DFT results

PBEsol predicts that γ-tin(IV) nitride has a unit cell volume (56 atoms) of 739.2 Å³. r2SCAN+rVV10 gives Cu2ZrCl6 (C2/m) a unit cell volume (Z = 2) of 418.3 Å³. r2SCAN+rVV10 predicts that Be4SnS4 (P3m1) has a unit cell volume of 1139 Å³ and a number of atoms in the cell of 72. PBEsol predicts that BeHg2S4Zn (P3m1) has a unit cell volume (Z = 1) of 165.8 Å³. MACE-MPA-0 (machine-learned potential) predicts that Co2Te3 (R-3) has a unit cell volume (hexagonal axes, 30 atoms) of 628.4 Å³ and a volume per atom of 20.95 Å³. MACE-MPA-0 (machine-learned potential) predicts that NaCl-type cuprous bromide has a unit cell volume of 158.7 Å³, a number of formula units Z of 4 and a volume per atom of 19.84 Å³. r2SCAN+D4 gives AlAs (Pa-3) a unit cell volume of 334.9 Å³ and a number of formula units Z of 8. PBEsol predicts that BaAuZn2Si (I4mm) has a unit cell volume of 207.0 Å³, a number of atoms in the cell of 10 and a volume per atom of 20.70 Å³. B3LYP gives Be8Ge15N32RuZn8 (P-4) a unit cell volume of 675.2 Å³ and a number of atoms in the cell of 64. PBEsol predicts that Sr2Zn2GeSn (P-6m2) has a unit cell volume of 153.3 Å³ and a number of atoms in the cell of 6. r2SCAN gives CaCuTeF (P4/nmm) a unit cell volume (8 atoms) of 150.6 Å³. MACE-MPA-0+D3(BJ) (machine-learned potential) predicts that MgCdIn4O8 (F-43m) has a unit cell volume (56 atoms) of 759.7 Å³ and a volume per atom of 13.57 Å³. r2SCAN predicts that fluorite-type CoSi2 (Fm-3m) has a unit cell volume (Z = 4) of 150.1 Å³ and a volume per atom of 12.51 Å³. rev-vdW-DF2 predicts that B6BrK3O10 (R3m) has a unit cell volume (hexagonal axes, 60 atoms) of 787.2 Å³. r2SCAN+rVV10 gives Ba2Ge4Ni5 (C2/m) a unit cell volume of 414.5 Å³ and a number of formula units Z of 2. PBE predicts that AuGeLi2 (F-43m) has a unit cell volume of 244.7 Å³, a number of formula units Z of 4 and a volume per atom of 15.29 Å³. r2SCAN predicts that AgAu3Sr2Zn4 (P-4m2) has a unit cell volume of 212.9 Å³ and a number of atoms in the cell of 10. r2SCAN+rVV10 predicts that CaCe2Rb3Se6 (C2/m) has a unit cell volume of 761.8 Å³ and a number of formula units Z of 2. optB88-vdW gives B2 CaTl a unit cell volume of 57.63 Å³ and a number of atoms in the cell of 2. PBEsol gives BeCdS4Zn2 (P3m1) a unit cell volume of 153.5 Å³, a number of formula units Z of 1 and a volume per atom of 19.18 Å³. rVV10 predicts that CdI2-type nickel dioxide has a unit cell volume of 29.97 Å³, a number of atoms in the cell of 3 and a volume per atom of 9.989 Å³. SevenNet-l3i5+D3(BJ) (machine-learned potential) predicts that F2H4N2Sn (C2/m) has a unit cell volume of 171.0 Å³ and a number of atoms in the cell of 18. HSE06 predicts that Sr2SiO4 (strontium orthosilicate) (P2_1/m) has a unit cell volume (Z = 2) of 209.1 Å³. r2SCAN gives Ag2CdPr (Fm-3m) a unit cell volume of 361.1 Å³ and a number of atoms in the cell of 16. r2SCAN gives Sr2PtZn (Amm2) a unit cell volume (Z = 2) of 228.6 Å³. r2SCAN+rVV10 gives Ho2PbS4 (Pnma) a unit cell volume of 672.0 Å³ and a number of atoms in the cell of 28. r2SCAN+rVV10 predicts that LaN2PaSe (P4mm) has a unit cell volume of 109.2 Å³ and a number of atoms in the cell of 5. HSEsol predicts that Au4BiCs4In (I-4) has a unit cell volume (20 atoms) of 784.6 Å³. r2SCAN predicts that Ba3N21Ti14 (P3) has a unit cell volume of 492.9 Å³ and a number of formula units Z of 1. r2SCAN+rVV10 predicts that AuKRb2Se2 (R3m) has a unit cell volume (hexagonal axes) of 641.0 Å³ and a number of atoms in the cell of 18. LDA gives O4SiSn (C2) a unit cell volume (24 atoms) of 415.2 Å³. CHGNet 0.3.0 (machine-learned potential) gives Si3GeC2 (Cc) a unit cell volume of 317.0 Å³, a number of formula units Z of 4 and a volume per atom of 13.21 Å³.